Simulation summary

At the r²SCAN level, Ta3AlB4 (Pmmm) shows an energy above hull of 97 meV/atom, a cohesive energy of 7.16 eV/atom, a states at Fermi level of 0.44 per eV per atom, an unenhanced Sommerfeld coefficient of 8.32 mJ/(mol K²), a density of 11.75 g/cm³ and a formation energy with spin-orbit coupling of -0.635 eV/atom.
According to r²SCAN, Hf3Ni2PtZn3 (P-62m) has an energy above hull of 33 meV/atom, a cohesive energy of 4.84 eV/atom, a states at Fermi level of 0.57 per eV per atom, an unenhanced Sommerfeld coefficient of 12.06 mJ/(mol K²), a density of 12.24 g/cm³ and a formation energy with spin-orbit coupling of -0.562 eV/atom.
At the r²SCAN+U level, O₆Sc₂TiV (No. 146) shows an isochoric heat capacity (50 K) of 13 J/(mol K), an isochoric heat capacity (100 K) of 58 J/(mol K), an isochoric heat capacity (200 K) of 144 J/(mol K), an isochoric heat capacity (298 K) of 189 J/(mol K), an isochoric heat capacity (600 K) of 232 J/(mol K) and an isochoric heat capacity (1000 K) of 243 J/(mol K).
According to r²SCAN+U, BiMnO₆Sb (No. 102) has an energy above hull of 158 meV/atom, a states at Fermi level of 0.16 per eV per atom, an unenhanced Sommerfeld coefficient of 3.33 mJ/(mol K²), a density of 7.17 g/cm³ and a formation energy with spin-orbit coupling of -1.478 eV/atom.
At the r²SCAN level, La3FeInS7 (P63) shows a vibrational entropy (50 K) of 50 J/(mol K), a vibrational entropy (100 K) of 143 J/(mol K), a vibrational entropy (200 K) of 298 J/(mol K), a vibrational entropy (298 K) of 406 J/(mol K), a vibrational entropy (600 K) of 607 J/(mol K) and a vibrational entropy (1000 K) of 758 J/(mol K).
According to r²SCAN, harmonic, at constant volume, AlC₃Ti₄ (No. 194) has a harmonic heat capacity at 298 K by r2SCAN of 144.8 J/(mol K).
At the r²SCAN level, Ca₆GaZn₅ (No. 65) shows an energy above hull of 32 meV/atom, a cohesive energy of 2.17 eV/atom, a states at Fermi level of 0.60 per eV per atom, an unenhanced Sommerfeld coefficient of 16.9 mJ/(mol K²) and a density of 3.62 g/cm³.
According to r²SCAN, Ba₂CaZn₃ (No. 65) has an energy above hull of 75 meV/atom, a cohesive energy of 1.92 eV/atom, a states at Fermi level of 0.71 per eV per atom, an unenhanced Sommerfeld coefficient of 10.08 mJ/(mol K²) and a density of 4.63 g/cm³.